{"formula": "UAu2Al2", "sg": "Cmme", "case": "neutral Al-on-U antisite, 30-atom cell, from the pure elements", "xc": "MS1", "remark": "not the ground state; doubtful: it includes the strain energy of another functional's geometry", "E_f [eV]": -0.24}
{"formula": "Li2BaMnV2O8", "sg": "P-3, No. 147", "case": "neutral interstitial Li, 42-atom cell, chemical potentials of the pure elements", "xc": "vdW-DF2", "remark": "doubtful: it includes the strain energy of another functional's geometry", "E_f [eV]": 0.07}
{"formula": "Ti3Te", "sg": "Pm-3n", "case": "neutral Te-on-Ti antisite, 32-atom cell, Ti-rich", "xc": "DFT-r2SCAN", "E_f [eV]": 2.12}
{"formula": "ScNiGe", "sg": "Pnma, No. 62", "case": "neutral Ni monovacancy, Ni-rich", "xc": "DFT-r2SCAN", "E_f [eV]": 1.50}
{"formula": "ordered Mg0.5Zn0.5Se", "sg": "R3m, No. 160", "case": "neutral Zn monovacancy, Zn-rich", "xc": "r2SCAN+rVV10", "E_f [eV]": 4.15}
{"formula": "MoMn2B4", "sg": "Immm, No. 71", "case": "neutral antisite B on the Mn sublattice, 35-atom cell, chemical potentials of the pure elements", "xc": "DFT-PBEsol", "E_f [eV]": 2.92}
{"formula": "Ca3CdTe4O16", "sg": "P2, No. 3", "case": "neutral O monovacancy, O-rich", "xc": "DFT-r2SCAN", "E_f [eV]": 1.97}
{"formula": "Sc3ZrGa12", "sg": "P4/mmm", "case": "neutral Ga vacancy (site 3 of 5), 32-atom cell, from the pure elements", "xc": "DFT-HSE06", "remark": "doubtful: it includes the strain energy of another functional's geometry", "E_f [eV]": 0.69}